Computed values

BaCu3Ti4O12 in Im-3, No. 204; r2SCAN+U; antiferromagnetic transition temperature 11 K; mean-field transition temperature T_MF 15 K; θ_CW -5.1 K; energy width of the spin-wave spectrum 12 meV; largest spin-wave velocity 3.2 km/s
Tl3Er2ScTe6 in C2/m, No. 12; r2SCAN+rVV10 (remark: 4f levels left out); E above hull 3 meV/atom; theoretical density 7.45 g/cm³; energy of formation including the spin-orbit interaction -1.131 eV atom⁻¹